First-principles data

crystal & space group & system & method & remark & result \\
\hline
Sr₂MgZn & P4/mmm, no. 123 & under +2.25% shear between [100] and [001] & HISS & - & average DOS within approximately ±0.2 eV of the Fermi level 0.683 states/eV per atom; avg. Fermi velocity v_F 4.416 10⁵ m/s; strain-induced change in total energy 1.193 meV per atom; shear stress 0.498 GPa \\
YRh₄GaSn₂ & R3̄m, no. 166 & - & r²SCAN & - & principal component of the electric field gradient at the tin site 14.5 ×10²¹ V/m²; EFG asymmetry parameter η at the Sn site 0.00 \\
BiTeI & P2₁/m, no. 11 & F atom occupying a Te lattice site, in equilibrium with the competing phases the host would decompose into & r²SCAN+rVV10 with HSE06 band edges & further charges may be stable & formation energy ΔE_f with the Fermi level at the center of the bandgap 0.96 eV \\
Ag₂HgSnTe₂Se₂ & Fmm2, no. 42 & - & r²SCAN + spin-orbit coupling & The undoped crystal's own electrons and holes change the coefficient by 10 μV/K or more up to 10¹⁹ per cm³ at 300 K, up to 10²⁰ at 600 K and up to 10²⁰ at 900 K, and the second set's often at heavier doping and lower temperature too. Those values, of which some even have their sign reversed, hang on the overlap, and on giving electrons and holes the same relaxation time. r2SCAN can close a real gap. HSE06 gives these bands a gap of 0.12 eV & Seebeck tensor component S_cc at 300 K without doping -70 uV/K; Seebeck tensor component S_cc at 600 K without doping -72 uV/K; Seebeck tensor component S_cc at 900 K without doping -81 uV/K \\
YAgSnS₃ & P2₁/m, no. 11 & - & r²SCAN shifted to the HSE06 gap & - & refractive index n (λ → ∞) 2.92; high-frequency dielectric constant 8.51; index of refraction n for 589 nm light 3.45; long-wavelength birefringence 0.115; optical anisotropy Δn (589 nm) 0.411; photon energy at which the direct absorption coefficient reaches 1 μm⁻¹ 1.99 eV \\
Ba₂InIrO₆ & Fm3̄m, no. 225 & - & r²SCAN & - & 5d orbital population per Ir atom (occupied states) 6.3; occupied Ir 5d band center relative to the Fermi level -4.62 eV; 2p orbital population per O atom (occupied states) 5.0; occupied O 2p band center relative to the Fermi level -3.57 eV \\
Ra₃Ge₂Si₂Se & Ima2, no. 46 & neutral Se vacancy, Se-rich regime & r²SCAN+rVV10 & - & energy of formation 4.7 eV \\
Co₃Cu₂Al₈ & Cmmm, no. 65 & - & r²SCAN & - & ratio of absorption cross-section to particle volume for a small sphere suspended in water at wavelengths of 400 to 700 nm 18 μm²/μm³; ratio of absorption cross-section to particle volume for a small sphere suspended in water at wavelengths of 700 to 1350 nm 6.0 μm²/μm³ \\
Ti₃Cu₂ & I4/mmm, no. 139 & - & PET-OMAD-S (machine-learned potential) & - & Hill shear modulus 50.43 GPa; Young's modulus (Voigt–Reuss–Hill average) 133.0 GPa; single-crystal elastic constant C11 157.1 GPa; single-crystal elastic constant C12 120.6 GPa; single-crystal elastic constant C13 93.94 GPa; single-crystal elastic constant C33 168.6 GPa \\
BaPbTa₁₅O₃₂ & R3, no. 146 & - & DFT-LDA & doubtful: it includes the strain energy of another functional's geometry & enthalpy of formation -3.0 eV per atom \\
δ-NbN(100) on tetragonal Ga₂AsP(100) [zincblende (110)] & - & - & r²SCAN+rVV10 with HSE06 band edges & this method failed a lab check: a barrier's change between two metals on one substrate & n-type Schottky barrier height 1.33 eV; p-type Schottky barrier height 0.433 eV \\
BaRhGe3 & I4mm & (001) surface, ending in half a plane of Ba over Ge & r²SCAN & - & work function 2.1 eV \\
γ0-Li₂MgSiO₄ & - & temperature: 600 K & r²SCAN & - & frequency below which phonons contribute 50% of κ_L 84 cm⁻¹; frequency below which phonons contribute 90% of κ_L 202 cm⁻¹ \\
BiSb₃Te₆ & R3̄m, no. 166 & vanadium atom occupying a Sb lattice site, optimal growth conditions for forming the defect & r²SCAN+rVV10 with HSE06 band edges & - & formation energy ΔE_f with the Fermi level at the center of the bandgap 0.53 eV \\
Sn2S3Te & P-3m1 & +1% biaxial strain in the (0001) plane & SevenNet-0+D3(BJ) (machine-learned potential) & - & average volume per atom 24 A^3/atom \\
Hg2(H4TeO6)(H6TeO6)·2H2O & P-1 & (010) surface, ending in H (out of HO) over O (out of HO), H (out of HO), H, O (out of HO) and O, from the bulk band edges & HSE & - & surface ionization potential 6.0 eV \\
TaRh₅Al₄ & P4/mmm, no. 123 & - & r²SCAN & - & R at λ = 450 nm 46 %; R at λ = 550 nm 50 %; R at λ = 633 nm 56 %; R at λ = 650 nm 58 % \\
PbUF₆ & Cmme, no. 67 & - & r²SCAN+U & - & ΔE_hull 0.0 meV per atom; ρ 7.22 g/cc \\
Na3MoO3N & Pmn21 & - & r²SCAN & - & elastic modulus c44 16.8 GPa; elastic modulus c55 23.5 GPa; elastic modulus c66 17.6 GPa \\
Al₆As₅Sb & P4̄m2, no. 115 & - & PET-OMAD-S (machine-learned potential) & - & single-crystal elastic constant C44 45.25 GPa; Voigt-Reuss-Hill Poisson ratio ν_VRH 0.271; empirical-model Hv 5.177 GPa; longitudinal wave velocity of the polycrystalline aggregate 5.345 km/s; polycrystalline transverse sound velocity 2.997 km/s; elastic Debye temperature θ_D 344.9 K \\
BaAg3In2 & P6/mmm & - & r²SCAN & - & 5p orbital population per In atom (occupied states) 2.5; occupied In 5p band center relative to the Fermi level -2.83 eV \\
melt-quenched amorphous Ge₂₁Si₁₂S₆₇ & - & - & r²SCAN+D3 & a learned potential made the glass & ΔE_form -0.395 eV per atom \\
Ba₂CrO₄ & P2₁/c, no. 14 & - & r²SCAN+U & - & modulus of elasticity in shear 29.3 GPa; tensile modulus 76.7 GPa; Poisson's ratio σ 0.31; ρ 5.44 g/cc; bulk modulus under hydrostatic loading 61.7 GPa; universal elastic anisotropy index 1.3 \\
Na₃Li₂UO₆ & C2/m, no. 12 & - & HSE & - & theoretical direct band gap 0.47 eV \\
FeNiPt & Cc, no. 9 & - & r²SCAN & - & magnetization 1.26 T; degree of spin polarisation at the Fermi energy -57 % \\
Heusler Co2TiAl & Fm-3m & neutral Co vacancy, Co-rich & r²SCAN & - & formation energy without structural relaxation 1.78 eV; net moment change 1.8 Bohr magnetons \\
takedaite (Ca₃(BO₃)₂) & - & temperature: 300 K & r²SCAN & - & phonon frequency at 50% of cumulative κ_lat (grain size 100 nm) 145 cm⁻¹; phonon frequency at 90% of cumulative κ_lat (grain size 100 nm) 374 cm⁻¹ \\
Sr₂MgGe₂O₇ & P4̄2₁m, no. 113 & - & r²SCAN & - & enthalpy of formation -2.6 eV per atom \\
Sr2NiRh & R3m & - & r²SCAN + spin-orbit coupling & - & Ni orbital moment for magnetization along the c axis 0.014 Bohr magnetons; Ni orbital magnetic moment (spin quantization axis along a) 0.017 Bohr magnetons \\
HfSn₃SSe₇ & P3m1, no. 156 & -1.2% (0001) biaxial strain & rVV10 & - & strain-induced change in total energy 2.757 meV per atom; mean in-plane stress (negative in compression) -1.425 GPa \\
Na₅USe₅ & C2/m, no. 12 & - & r²SCAN+rVV10 & - & mean Bader atomic volume of sodium 10.2 Å3; mean Bader atomic volume of uranium 19.8 Å3; mean Bader atomic volume of selenium 42.6 Å3 \\
FrSb₂Te₄ & P1̄, no. 2 & - & r²SCAN+rVV10 & - & theoretical energy gap 0.8 eV \\